Calculated properties

Q: What does r²SCAN give for the barium cobalt nitride BaCo₄N₂ (No. 1)?
A: The volume of the unit cell is 303.4 Å³, the number of formula units Z is 3 and the volume per atom is 14.45 Å³.

Q: What does GGA-PBE give for MnFeNi₂ intermetallic (No. 139)?
A: The unit-cell volume is 94.35 Å³ and the number of atoms in the cell is 8.

Task: estimate the DFT-LDA result for double perovskite cesium sodium indium chloride.
Answer: volume of the conventional unit cell (Z = 4) 1074 Å³

Task: estimate the PBE+D4 result for GaInNSb (No. 156).
Answer: conventional cell volume 87.45 Å³ and number of formula units Z 1

Q: What does PET-MAD-S 1.6 (machine-learned potential) give for Pb₂SSe₂TeZn₂ (No. 156)?
A: The volume of the unit cell is 243.6 Å³ and the number of formula units Z is 1.

Task: estimate the GGA-PBEsol result for Ag₂Cd₂InGa intermetallic (No. 6).
Answer: volume of the unit cell 115.8 Å³ and number of formula units Z 1

Task: estimate the r²SCAN result for PdAs2 (C2/c).
Answer: cell volume 239.0 Å³ and number of formula units Z 4

Q: What does DFT-LDA give for NaNbO2 (P63/mmc)?
A: The unit-cell volume is 85.49 Å³ and the number of formula units Z is 2.

Task: estimate the rev-vdW-DF2 result for MoPt₂ intermetallic (No. 139).
Answer: unit cell volume 93.60 Å³ and number of formula units Z 2

Task: estimate the GGA-PBEsol result for Ca₅OSb₂Te (No. 123).
Answer: cell volume V 238.2 Å³ and number of atoms in the cell 9

Task: estimate the HSE result for the lead titanium oxide PbTi₂O₅ (No. 59).
Answer: unit cell volume (Z = 2) 227.2 Å³ and volume per atom 14.20 Å³

Q: What does SevenNet-l3i5 (machine-learned potential) give for BiNbO4 (I-4m2)?
A: The volume of the conventional unit cell is 195.5 Å³ and the number of atoms in the cell is 12.

Q: What does MACE-MPA-0 (machine-learned potential) give for GeHInSr (No. 156)?
A: The cell volume (Z = 1) is 86.58 Å³ and the volume per atom is 21.64 Å³.

Q: What does r²SCAN give for the scandium tantalum carbide Sc₂TaC₂ (No. 164)?
A: The unit cell volume (5 atoms) is 72.15 Å³.

Task: estimate the r²SCAN+D3(BJ) result for the scandium nitride Sc₂N (No. 186).
Answer: unit cell volume 94.81 Å³, number of formula units Z 2 and volume per atom 15.80 Å³

Task: estimate the r²SCAN result for KOH·4H₂O (No. 35).
Answer: unit cell volume 240.0 Å³ and number of atoms in the cell 30

Task: estimate the r²SCAN result for ErFeIr intermetallic (No. 74).
Answer: unit cell volume (Z = 4) 202.6 Å³

Q: What does PBE+D3(BJ) give for AlAuBrN (No. 160)?
A: The volume of the conventional unit cell (hexagonal axes) is 239.7 Å³, the number of formula units Z is 3 and the volume per atom is 19.98 Å³.

Q: What does PET-MAD-S 1.6 (machine-learned potential) give for Cd₄Hg₂Mg₃S₁₂Zn₃ (No. 157)?
A: The volume of the unit cell is 559.4 Å³ and the number of atoms in the cell is 24.

Q: What does r²SCAN give for the lithium bismuth oxide Li₂BiO₃ (No. 5)?
A: The conventional cell volume (24 atoms) is 272.2 Å³.

Q: What does r²SCAN give for AsCd₂Ge₂P₃ (No. 5)?
A: The cell volume (16 atoms) is 369.9 Å³.

Q: What does HSE give for V₃Zn intermetallic (No. 123)?
A: The unit cell volume (4 atoms) is 53.43 Å³.

Task: estimate the GGA-PBEsol result for diplatinum silicide (No. 139).
Answer: cell volume (Z = 2) 91.48 Å³

Task: estimate the GGA-PBEsol result for the calcium magnesium sulfide CaMgS₂ (No. 227).
Answer: unit cell volume 1265 Å³ and number of atoms in the cell 64